Calculations on monoclinic KCaSbS4 [P21/m] with r2SCAN+rVV10 yield an electrons per atom (filled shells, K 3p) of 6.0, a band centre from the valence band top (filled shells, K 3p) of -12.91 eV, an electrons per atom (filled shells, Sb 5s) of 1.3, a band centre from the valence band top (filled shells, Sb 5s) of -10.63 eV, an electrons per atom (filled shells, Sb 5p) of 2.5 and an electrons per atom (filled shells, S 3p) of 4.9.
Calculations on monoclinic Th(NO3)2(OH)2·2H2O [C2/c] with r2SCAN+rVV10 yield an electrons per atom (filled shells, Th 6d) of 1.3, a band centre from the valence band top (filled shells, Th 6d) of -2.99 eV, an electrons per atom (filled shells, Th 5f) of 0.5, a band centre from the valence band top (filled shells, Th 5f) of -1.65 eV, an electrons per atom (filled shells, N 2p) of 1.8 and a band centre from the valence band top (filled shells, N 2p) of -7.52 eV.
Calculations on tetragonal Pt2RhIn [P4/mmm] with r2SCAN yield an electrons per atom (filled shells, In 5p) of 2.0 and a band centre from the Fermi level (filled shells, In 5p) of -4.41 eV.
Calculations on CaPd2SnSb [P4/nmm] with r2SCAN yield an electrons per atom (filled shells, Sb 5s) of 1.6, a band centre from the Fermi level (filled shells, Sb 5s) of -9.93 eV, an electrons per atom (filled shells, Sb 5p) of 3.8 and a band centre from the Fermi level (filled shells, Sb 5p) of -3.33 eV.
With r2SCAN+rVV10, we obtain for monoclinic TeSe4 [Cc] an electrons per atom (filled shells, Te 5s) of 1.9, a band centre from the valence band top (filled shells, Te 5s) of -11.82 eV, an electrons per atom (filled shells, Te 5p) of 3.4, a band centre from the valence band top (filled shells, Te 5p) of -4.23 eV, an electrons per atom (filled shells, Se 4p) of 4.2 and a band centre from the valence band top (filled shells, Se 4p) of -3.05 eV.
With r2SCAN, we obtain for monoclinic Ba2PtAg [P21/m] an electrons per atom (filled shells, Ba 5p) of 6.0, a band centre from the Fermi level (filled shells, Ba 5p) of -14.19 eV, an electrons per atom (filled shells, Pt 5d) of 9.5, a band centre from the Fermi level (filled shells, Pt 5d) of -2.66 eV, an electrons per atom (filled shells, Ag 4d) of 9.9 and a band centre from the Fermi level (filled shells, Ag 4d) of -5.14 eV.
Calculations on cubic K2NaIrF6 [Fm-3m] with r2SCAN yield an electrons per atom (filled shells, K 3p) of 6.0, a band centre from the valence band top (filled shells, K 3p) of -13.15 eV, an electrons per atom (filled shells, Ir 5d) of 7.0, a band centre from the valence band top (filled shells, Ir 5d) of -1.88 eV, an electrons per atom (filled shells, F 2p) of 5.7 and a band centre from the valence band top (filled shells, F 2p) of -4.97 eV.
Calculations on orthorhombic TiNbAuAl [Pmmm] with r2SCAN yield an electrons per atom (filled shells, Ti 3d) of 2.8, a band centre from the Fermi level (filled shells, Ti 3d) of -1.62 eV, an electrons per atom (filled shells, Nb 4d) of 4.6, a band centre from the Fermi level (filled shells, Nb 4d) of -1.84 eV, an electrons per atom (filled shells, Au 5d) of 9.5 and a band centre from the Fermi level (filled shells, Au 5d) of -5.50 eV.
With r2SCAN, we obtain for Cs3NaIrO4 [C2/c] an electrons per atom (filled shells, Cs 5p) of 5.9, a band centre from the valence band top (filled shells, Cs 5p) of -8.91 eV, an electrons per atom (filled shells, Ir 5d) of 6.7, a band centre from the valence band top (filled shells, Ir 5d) of -3.70 eV, an electrons per atom (filled shells, O 2p) of 5.1 and a band centre from the valence band top (filled shells, O 2p) of -2.85 eV.
Calculations on orthorhombic Fe3RhPt4 [Pmma] with r2SCAN yield an electrons per atom (filled shells, Fe 3d) of 6.5, a band centre from the Fermi level (filled shells, Fe 3d) of -3.38 eV, an electrons per atom (filled shells, Rh 4d) of 8.3, a band centre from the Fermi level (filled shells, Rh 4d) of -2.85 eV, an electrons per atom (filled shells, Pt 5d) of 9.0 and a band centre from the Fermi level (filled shells, Pt 5d) of -3.75 eV.
With r2SCAN, we obtain for hexagonal Sc6FeGe2 [P-62m] an electrons per atom (filled shells, Sc 3d) of 1.8, a band centre from the Fermi level (filled shells, Sc 3d) of -1.47 eV, an electrons per atom (filled shells, Fe 3d) of 6.8, a band centre from the Fermi level (filled shells, Fe 3d) of -2.45 eV, an electrons per atom (filled shells, Ge 4s) of 1.5 and a band centre from the Fermi level (filled shells, Ge 4s) of -8.55 eV.
With r2SCAN+U, we obtain for Ba3Fe2O5Br2 [I213] an electrons per atom (filled shells, Ba 5p) of 5.9, a band centre from the valence band top (filled shells, Ba 5p) of -11.36 eV, an electrons per atom (filled shells, Fe 3d) of 5.8, a band centre from the valence band top (filled shells, Fe 3d) of -4.74 eV, an electrons per atom (filled shells, O 2p) of 5.3 and a band centre from the valence band top (filled shells, O 2p) of -2.08 eV.
Calculations on monoclinic C32H30Cl2N6Pd [C2] with r2SCAN+rVV10 yield an electrons per atom (filled shells, C 2p) of 2.9, a band centre from the valence band top (filled shells, C 2p) of -4.85 eV, an electrons per atom (filled shells, Cl 3p) of 5.6 and a band centre from the valence band top (filled shells, Cl 3p) of -1.25 eV.
Calculations on orthorhombic Mg6In5Ga [Cmmm] with r2SCAN yield an electrons per atom (filled shells, In 5s) of 1.4, a band centre from the Fermi level (filled shells, In 5s) of -5.45 eV, an electrons per atom (filled shells, In 5p) of 2.8, a band centre from the Fermi level (filled shells, In 5p) of -3.03 eV, an electrons per atom (filled shells, Ga 4s) of 1.5 and a band centre from the Fermi level (filled shells, Ga 4s) of -5.76 eV.
Calculations on monoclinic Ba6AgTe2I3 [C2/m] with r2SCAN+rVV10 yield an electrons per atom (filled shells, Ag 4d) of 9.9, a band centre from the Fermi level (filled shells, Ag 4d) of -4.92 eV, an electrons per atom (filled shells, Ba 5p) of 6.0, a band centre from the Fermi level (filled shells, Ba 5p) of -14.90 eV, an electrons per atom (filled shells, Te 5s) of 1.9 and a band centre from the Fermi level (filled shells, Te 5s) of -11.70 eV.
With r2SCAN, we obtain for orthorhombic Sc2Ni4Al3 [Cmce] an electrons per atom (filled shells, Sc 3d) of 1.8, a band centre from the Fermi level (filled shells, Sc 3d) of -2.18 eV, an electrons per atom (filled shells, Ni 3d) of 8.9, a band centre from the Fermi level (filled shells, Ni 3d) of -2.16 eV, an electrons per atom (filled shells, Al 3p) of 2.5 and a band centre from the Fermi level (filled shells, Al 3p) of -3.33 eV.